At the hybrid DFT (HSE06) level, (H3O)2KV3(HF)6F18 [R-3] shows a calculated E_gap of 5.23 eV.
According to DFT (r2SCAN), CeCo3B2 [P6/mmm] has a Ce 5d PDOS at EF (states/eV/Ce atom) of 0.59, a Ce 4f PDOS at EF (states/eV/Ce atom) of 1.01, a Co 3d PDOS at EF (states/eV/Co atom) of 0.21 and a B 2p PDOS at EF (states/eV/B atom) of 0.081.
At the r2SCAN with HSE06's shift level, amorphous As32Ge32Se36 (remark: a learned potential made the glass) shows a refractive index at 1550 nm of 3.595.
At the DFT (r2SCAN) level, Sc6HfZr2 [C2/m] shows a per-atom electron population of the occupied Sc(3d) states of 1.8, an occupied Sc 3d band center relative to the Fermi level of -0.90 eV, a per-atom electron population of the occupied Hf(5d) states of 3.1, an occupied Hf 5d band center relative to the Fermi level of -1.17 eV, a per-atom electron population of the occupied Zr(4d) states of 3.2 and an occupied Zr 4d band center relative to the Fermi level of -1.14 eV.
According to the study of a defect (r2SCAN, against HSE06's band edges), an interstitial H atom (H(i)) in Mg3Zn3Te3Se2S [P3m1] has a defect formation energy (DFE) with EF at the center of the band gap, under defect-favoring growth conditions of 1.25 eV.
At the r2SCAN+rVV10 level, KHgSbS3 [C2/c] (remark: without LO-TO splitting) shows a highest Γ-point phonon frequency of 376 1/cm.
At the rVV10 level, Bi2STeCl2 [P3m1] (+2% axial strain along [0001] at fixed cross-section) shows a lowest zone-centre optic mode frequency (negative when imaginary) of 19.66 1/cm.
According to DFT (r2SCAN), Sr6YSc(BO3)6 [R-3] has a modulus of rigidity of 46 GPa and a Young modulus of 115 GPa.
At the DFT (r2SCAN) level, Hf2TiNi4Sb4 [I-42m] (remark: signs depend on the cell's orientation) shows a second harmonic generation (SHG) coefficient d14 of -112 pm/V.
At the r2SCAN+SOC level, beta-ZnP2 [P21/c] (remark: The undoped crystal's own electrons and holes change the coefficient by 10 μV/K or more up to 10¹⁸ per cm³ at 900 K, and the second set's often at heavier doping and lower temperature too. Those values hang on the gap, and on giving electrons and holes the same relaxation time. r2SCAN usually makes a gap too narrow. HSE06 gives these bands a gap of 1.45 eV) shows an intrinsic thermopower along the most conductive direction at 600 K of -14 μV/K, an intrinsic thermopower along the most conductive direction at 900 K of -20 μV/K, a 600 K undoped thermopower along the axis of second-highest σ of 358 μV/K, a 900 K undoped thermopower along the axis of second-highest σ of 308 μV/K, a thermoelectric power of the undoped crystal along its least conducting principal axis at 600 K of -335 μV/K and a thermoelectric power of the undoped crystal along its least conducting principal axis at 900 K of -79 μV/K.
At the DFT (r2SCAN) level, Li3Rh2Zn [Fddd] shows a colour parameter L* of 81, a CIELAB a* of -2, a CIELAB b* of 0.00 and a CIELAB chroma C* of 2.
At the r2SCAN+rVV10 level, La6Bi5Se [C2/m] shows a La 5d PDOS at EF (states/eV/La atom) of 0.36, a La 4f PDOS at EF (states/eV/La atom) of 0.050, a Bi 6s PDOS at EF (states/eV/Bi atom) of 0.001, a Bi 6p PDOS at EF (states/eV/Bi atom) of 0.063 and a Se 4p PDOS at EF (states/eV/Se atom) of 0.028.
According to DFT (r2SCAN), Rh2ZnSn2 [P4/mbm] has a Rh 4d PDOS at EF (states/eV/Rh atom) of 0.30, a Zn 3d PDOS at EF (states/eV/Zn atom) of 0.004, a Sn 5s PDOS at EF (states/eV/Sn atom) of 0.033 and a Sn 5p PDOS at EF (states/eV/Sn atom) of 0.23.
According to HSE12s, RuIr6Ni [P4/mmm] has a calculated E_gap of 0.00 eV.
According to DFT (r2SCAN), Zr2NiCu3Al2 [P3m1] has an elastic constant C11 of 254 GPa, an elastic constant C12 of 95.0 GPa, an elastic constant C13 of 87.0 GPa, an elastic constant C33 of 248 GPa, an elastic constant C44 of 69.5 GPa and an elastic constant C14 of 11.4 GPa.
According to BEEF-vdW, Al3N2P [P3m1] has a Debye temperature from elastic constants of 680.0 K.
At the DFT (r2SCAN) level, the 151Eu Mössbauer spectrum of Ca4EuO(BO3)3 [Cm] shows a europium isomer shift referenced to EuF3 of 1.3 mm/s.
According to DFT (r2SCAN), LaYMg2Au4 [R-3m] has an Im ε_inter at ħω = 3 eV of 9.0 and an Im ε_inter at ħω = 5 eV of 6.0.
At the r2SCAN shifted to the HSE06 gap level, FrHgF3 [Pm-3m] shows a static refractive index n(0) of 1.72, an ε_inf of 2.94, a refractive index at 589 nm of 1.75, an absorption threshold for vertical transitions at α = 1 μm⁻¹ of 4.42 eV, a calculated absorption onset energy minus bandgap of 2.06 eV and an absorption threshold for vertical transitions at α = 10 μm⁻¹ of 5.24 eV.
According to SCAN, YAl6BN8 [P3m1] has a hole effective mass (harmonic mean over directions) of 1.173 m_0.
At the DFT (r2SCAN) level, NaCaMnH6 [F-43m] shows a closest Mn–H contact distance of 1.64 Å, a closest Ca–H contact distance of 2.52 Å and a closest Na–H contact distance of 2.52 Å.
According to DFT (r2SCAN), VMn6Al5 [Immm] has a per-atom electron population of the occupied V(3d) states of 3.9, an occupied V 3d band center relative to the Fermi level of -2.31 eV, a per-atom electron population of the occupied Mn(3d) states of 5.8, an occupied Mn 3d band center relative to the Fermi level of -2.93 eV, a per-atom electron population of the occupied Al(3p) states of 2.6 and an occupied Al 3p band center relative to the Fermi level of -3.86 eV.
At the DFT (r2SCAN) level, Pd5PtCu6 [Cmmm] shows a product of resistivity and electron mean free path along the least favourable axis of 10.7 ×10⁻¹⁶ Ω m².
At the r2SCAN+rVV10 level, TlCd5O(OH)6F5 [Pm] shows a modulus of rigidity of 28 GPa.